{"formula": "beta-silicon nitride", "case": "Ge dopant on a Si site adjacent to a Mg dopant on a Si site", "xc": "r²SCAN", "pair binding energy (Ge_{Si}× + Mg_{Si}′ -> (Ge_{Si}-Mg_{Si})′, positive if bound) [eV]": -0.02}
{"formula": "Cs2PbI2Br2", "sg": "I4/mmm", "xc": "r2SCAN+rVV10", "electron effective mass m_n* (density of states) [m_e]": 0.74, "N_c at 300 K [cm^-3]": 1.6e+19, "splitting between the lowest and second-lowest conduction bands [eV]": 0.00, "hole effective mass m_h* [m_e]": 0.38, "m*_DOS,h [m_e]": 1.0, "N_V (300 K) [cm^-3]": 2.6e+19}
{"formula": "β-silver iodide", "sg": "P6₃mc", "xc": "r2SCAN and r2SCAN+rVV10", "remark": "signs depend on the cell's orientation", "ionic Pockels tensor component r33^ion [pm/V]": -3.41, "ionic Pockels tensor component r13^ion [pm/V]": 1.84, "ionic Pockels tensor component r51^ion [pm/V]": 1.64}
{"formula": "Mg2CdZn2S5", "sg": "I-4m2", "xc": "r²SCAN", "mass density [g/cc]": 3.43, "energy relative to the most stable decomposition products [meV per atom]": 26, "atomization energy per atom [eV atom⁻¹]": 3.42}
{"formula": "amorphous germanium-tellurium-selenium (48 at.% Ge, 20 at.% Te and 32 at.% Se)", "xc": "r2SCAN with HSE06's shift", "remark": "a learned potential made the glass", "refractive index at 1550 nm": 4.040}
{"formula": "Ag2ZnGeS4", "sg": "Pmn21", "case": "neutral Ge vacancy, Ge-rich", "xc": "r²SCAN", "formation enthalpy [eV]": 3.86}
{"formula": "millerite (nickel(II) sulfide)", "sg": "R3m", "xc": "r²SCAN", "magnetization M [μB/atom]": 0.00}
{"formula": "tetragonal TiMnIrNi", "sg": "P4₂/mmc", "xc": "r²SCAN", "bulk modulus [GPa]": 197}
{"formula": "monoclinic HfPd", "sg": "P2₁/m", "xc": "WC", "DOS near E_F (about ±0.2 eV) [states/eV per atom]": 0.667, "Fermi-surface average of v_F [10⁵ m/s]": 2.957}
{"formula": "trigonal Sr₃ScTi₂O₉", "sg": "P3̄m1", "xc": "r²SCAN", "CIELAB lightness L*": 41, "a* coordinate in CIELAB color space": -1, "colour coordinate b*": -6, "C* value in CIELAB color space": 6}
{"formula": "tetragonal Zr₄Pt", "sg": "I4/mmm", "xc": "r²SCAN", "average Bader volume per Zr atom [Å³]": 20.0, "average Bader volume per Pt atom [Å³]": 25.2}
{"formula": "cubic Mg₆GeO₈", "sg": "Fm3̄m", "case": "Al dopant on a Ge site", "xc": "HSE06", "remark": "further charges may be stable", "(0/-) charge transition level above the VBM [eV]": 1.02, "(0/-) charge transition level below the CBM [eV]": 5.16}